Computed values

compound & space group & method & result \\
\hline
Al3RhYLa2Si2 & Amm2 & DFT (r2SCAN) & energy above the convex hull 43 meV/atom; energy of cohesion 4.98 eV atom⁻¹; electronic DOS g(EF) 0.33 per eV per atom; bare Sommerfeld coefficient 7.11 mJ/(mol K²); crystallographic density Dx 5.27 g/cm³ \\
Ir2La2Ge2C & C2/m & DFT (r2SCAN) & energy above the convex hull 5 meV/atom; energy of cohesion 6.16 eV atom⁻¹; electronic DOS g(EF) 0.59 per eV per atom; bare Sommerfeld coefficient 9.73 mJ/(mol K²); crystallographic density Dx 9.84 g/cm³; formation energy per atom including spin-orbit coupling -0.799 eV atom⁻¹ \\
AlInNb6 & Pm-3 & DFT (r2SCAN) & energy above the convex hull 36 meV/atom; energy of cohesion 5.71 eV atom⁻¹; electronic DOS g(EF) 1.37 per eV per atom; bare Sommerfeld coefficient 25.84 mJ/(mol K²); crystallographic density Dx 8.04 g/cm³ \\
Rh2Cr & Cmcm & DFT (r2SCAN) & energy above the convex hull 47 meV/atom; energy of cohesion 4.90 eV atom⁻¹; electronic DOS g(EF) 0.88 per eV per atom; bare Sommerfeld coefficient 6.21 mJ/(mol K²); crystallographic density Dx 10.56 g/cm³ \\
Co2LaSi & Cmcm & DFT (r2SCAN) & energy above the convex hull 90 meV/atom; energy of cohesion 4.90 eV atom⁻¹; electronic DOS g(EF) 0.52 per eV per atom; bare Sommerfeld coefficient 4.92 mJ/(mol K²); crystallographic density Dx 6.90 g/cm³ \\
Sr2Au2Bi3 & C2/m & r²SCAN+rVV10 & energy above the convex hull 106 meV/atom; energy of cohesion 3.34 eV atom⁻¹; electronic DOS g(EF) 0.27 per eV per atom; bare Sommerfeld coefficient 4.48 mJ/(mol K²); crystallographic density Dx 9.90 g/cm³; formation energy per atom including spin-orbit coupling -0.593 eV atom⁻¹ \\
In2AgHf & P4/mmm & DFT (r2SCAN) & energy above the convex hull 12 meV/atom; energy of cohesion 3.69 eV atom⁻¹; electronic DOS g(EF) 0.32 per eV per atom; bare Sommerfeld coefficient 3.04 mJ/(mol K²); crystallographic density Dx 10.48 g/cm³; formation energy per atom including spin-orbit coupling -0.179 eV atom⁻¹ \\
CuCsAs & C2/m & r²SCAN+rVV10 & energy above the convex hull 37 meV/atom; energy of cohesion 3.03 eV atom⁻¹; electronic DOS g(EF) 0.61 per eV per atom; bare Sommerfeld coefficient 4.29 mJ/(mol K²); crystallographic density Dx 4.95 g/cm³ \\
Ga3Pt3Sc & R-3 & DFT (r2SCAN) & energy above the convex hull 48 meV/atom; energy of cohesion 5.11 eV atom⁻¹; electronic DOS g(EF) 0.26 per eV per atom; bare Sommerfeld coefficient 4.34 mJ/(mol K²); crystallographic density Dx 12.03 g/cm³; formation energy per atom including spin-orbit coupling -0.865 eV atom⁻¹ \\
NbZr3Hf2N6 & C2/m & DFT (r2SCAN) & energy above the convex hull 60 meV/atom; energy of cohesion 7.21 eV atom⁻¹; electronic DOS g(EF) 0.31 per eV per atom; bare Sommerfeld coefficient 8.8 mJ/(mol K²); crystallographic density Dx 9.56 g/cm³; formation energy per atom including spin-orbit coupling -1.799 eV atom⁻¹ \\
FeZr3Ge3 & C2/m & DFT (r2SCAN) & energy above the convex hull 27 meV/atom; energy of cohesion 5.50 eV atom⁻¹; electronic DOS g(EF) 0.39 per eV per atom; bare Sommerfeld coefficient 6.44 mJ/(mol K²); crystallographic density Dx 7.33 g/cm³ \\
Pt6TiMg5 & Immm & DFT (r2SCAN) & energy above the convex hull 3 meV/atom; energy of cohesion 4.87 eV atom⁻¹; electronic DOS g(EF) 0.28 per eV per atom; bare Sommerfeld coefficient 8.0 mJ/(mol K²); crystallographic density Dx 11.95 g/cm³; formation energy per atom including spin-orbit coupling -0.898 eV atom⁻¹ \\
Cr4CP2 & P-62m & DFT (r2SCAN) & energy above the convex hull 26 meV/atom; energy of cohesion 4.37 eV atom⁻¹; electronic DOS g(EF) 0.35 per eV per atom; bare Sommerfeld coefficient 5.74 mJ/(mol K²); crystallographic density Dx 5.66 g/cm³ \\
YCu11Al & C2/m & DFT (r2SCAN) & energy above the convex hull 20 meV/atom; energy of cohesion 4.02 eV atom⁻¹; electronic DOS g(EF) 0.36 per eV per atom; bare Sommerfeld coefficient 10.9 mJ/(mol K²); crystallographic density Dx 7.93 g/cm³ \\
Co4NbB2 & Cmmm & DFT (r2SCAN) & energy above the convex hull 91 meV/atom; energy of cohesion 5.65 eV atom⁻¹; electronic DOS g(EF) 0.49 per eV per atom; bare Sommerfeld coefficient 8.12 mJ/(mol K²); crystallographic density Dx 8.36 g/cm³ \\
Be2Pd3Ti & P4/mmm & DFT (r2SCAN) & energy above the convex hull 0.0 meV/atom; energy of cohesion 4.69 eV atom⁻¹; electronic DOS g(EF) 0.28 per eV per atom; bare Sommerfeld coefficient 4.02 mJ/(mol K²); crystallographic density Dx 8.52 g/cm³ \\
PdFe4Cr & F-43m & DFT (r2SCAN) & energy above the convex hull 87 meV/atom; energy of cohesion 4.34 eV atom⁻¹; electronic DOS g(EF) 0.53 per eV per atom; bare Sommerfeld coefficient 7.56 mJ/(mol K²); crystallographic density Dx 8.13 g/cm³ \\
SnRhRuMn & F-43m & DFT (r2SCAN) & energy above the convex hull 11 meV/atom; energy of cohesion 4.95 eV atom⁻¹; electronic DOS g(EF) 0.52 per eV per atom; bare Sommerfeld coefficient 4.88 mJ/(mol K²); crystallographic density Dx 10.35 g/cm³; formation energy per atom including spin-orbit coupling -0.394 eV atom⁻¹ \\
Sc2La & P-3m1 & DFT (r2SCAN) & energy above the convex hull 77 meV/atom; energy of cohesion 3.92 eV atom⁻¹; electronic DOS g(EF) 0.95 per eV per atom; bare Sommerfeld coefficient 6.69 mJ/(mol K²); crystallographic density Dx 4.42 g/cm³ \\
NiCo3Y3 & Cmcm & DFT (r2SCAN) & energy above the convex hull 66 meV/atom; energy of cohesion 4.59 eV atom⁻¹; electronic DOS g(EF) 0.69 per eV per atom; bare Sommerfeld coefficient 11.34 mJ/(mol K²); crystallographic density Dx 6.44 g/cm³ \\
TaHf5C4 & C2/m & DFT (r2SCAN) & energy above the convex hull 102 meV/atom; energy of cohesion 7.84 eV atom⁻¹; electronic DOS g(EF) 0.50 per eV per atom; bare Sommerfeld coefficient 11.9 mJ/(mol K²); crystallographic density Dx 12.9 g/cm³; formation energy per atom including spin-orbit coupling -0.819 eV atom⁻¹ \\
Au3AgLa2 & Fmmm & DFT (r2SCAN) & energy above the convex hull 8 meV/atom; energy of cohesion 4.25 eV atom⁻¹; electronic DOS g(EF) 0.74 per eV per atom; bare Sommerfeld coefficient 10.44 mJ/(mol K²); crystallographic density Dx 11.1 g/cm³; formation energy per atom including spin-orbit coupling -0.768 eV atom⁻¹ \\
SnAgMg & I4/mmm & DFT (r2SCAN) & energy above the convex hull 81 meV/atom; energy of cohesion 2.69 eV atom⁻¹; electronic DOS g(EF) 0.32 per eV per atom; bare Sommerfeld coefficient 2.28 mJ/(mol K²); crystallographic density Dx 6.41 g/cm³; formation energy per atom including spin-orbit coupling -0.072 eV atom⁻¹ \\
C22H12Br4FeO2S16 & P1 & r²SCAN+rVV10 & energy above the convex hull 229 meV/atom; energy of cohesion 4.61 eV atom⁻¹; electronic DOS g(EF) 0.11 per eV per atom; bare Sommerfeld coefficient 15.4 mJ/(mol K²); crystallographic density Dx 2.23 g/cm³ \\